crystal & symmetry & functional & result \\
\hline
CaN3O6Tl & #8 & HSE06 & net magnetic moment 0.00 μB per formula unit \\
BBe & #198 & r²SCAN & magnetic moment 0.00 μB/formula unit \\